formula & space group & system & theory & remark & result \\
\hline
Cs$_{2}$PdBr$_{4}$ & P4/mmm, No. 123 & - & r2SCAN+SOC & - & r2SCAN+SOC band gap 1.53 eV \\
TaNbWOs(111) surface & F$\bar{4}$3m, No. 216 & - & r²SCAN & - & surface energy 3.48 J/m2 \\
AgIn$_{3}$P$_{2}$Te$_{2}$ & P$\bar{4}$m2, No. 115 & electron transport & HSE06+SOC & - & (S²σ/τ)_max at T = 600 K subject to abs(S) ≥ 100 μV/K 2.9 ×10¹⁰ W/(m K² s); (S²σ/τ)_max at T = 900 K subject to abs(S) ≥ 100 μV/K 7.0 ×10¹⁰ W/(m K² s) \\
C$_{14}$H$_{12}$F$_{2}$MgO$_{6}$ & P2$_{1}$/c, No. 14 & - & r2SCAN+rVV10 & - & mean Bader effective charge Q$_{B}$ of Mg 1.78 e; mean Bader effective charge Q$_{B}$ of H 0.27 e; mean Bader effective charge Q$_{B}$ of C 0.31 e; mean Bader effective charge Q$_{B}$ of O -1.32 e; mean Bader effective charge Q$_{B}$ of F -0.70 e \\
Ti$_{5}$Ru$_{6}$In & Immm, No. 71 & ruthenium-99 Mössbauer spectra & r²SCAN & - & average isomer shift relative to Ru metal -0.12 mm/s \\
Ag$_{4}$SiO$_{4}$ & P4$_{2}$/n, No. 86 & Sr$_\text{Ag}$ center & HSE06 & further charges may be stable & (-/+) defect level above the top of the valence band 1.69 eV; (-/+) defect level below the bottom of the conduction band 0.16 eV \\
a-ZrSiO$_{4}$ & - & Cl$_\text{O}$ center, arithmetic mean over sites & HSE06 & this method failed its lab check; a learned potential made the glass; only 2 of 6 sites gave a value & effective on-site correlation energy U at charge 0 -0.91 eV \\
Mg$_{6}$Pd$_{2}$Zn & P$\bar{3}$m1, No. 164 & - & r²SCAN & metallic, and in good metals electrons carry most of the heat & K/μ 2.14; longitudinal speed of sound 4.91 km s⁻¹; shear wave velocity 2.63 km s⁻¹; Debye-averaged speed of sound 2.94 km s⁻¹; Debye temperature θ$_{D}$ 335 K; minimal lattice thermal conductivity (k$_{min}$) 0.83 W m-1 K-1 \\
SrHg (110) [Pm$\bar{3}$m] covered by MoSi$_{2}$ (110) [I4/mmm] & - & - & r2SCAN+rVV10 & - & W$_{sep}$ 1.82 J/m2; shortest distance across the interface 2.77 Å; work function of the film minus that of the substrate 1.24 eV \\
Mg2Mn3ScS8 & C2/m & - & r²SCAN & - & N_3d(E$_{F}$) of Mn in states/(eV·Mn atom) 0.29; N_3d(E$_{F}$) of Sc in states/(eV·Sc atom) 0.055; N_3p(E$_{F}$) of S in states/(eV·S atom) 0.19 \\
ZrCoRuSn & F$\bar{4}$3m, No. 216 & - & r²SCAN & - & interband contribution to ε$_{2}$ at 3 eV 20; interband contribution to ε$_{2}$ at 5 eV 12 \\
Sr2CrN3 & P-1 & (001) surface, 18.1 Å film & HSE06 & - & average nearest-neighbour interatomic distance 2.013 Å; height difference between the highest and lowest nuclei in the film 16.92 Å; shortest interatomic contact 1.644 Å \\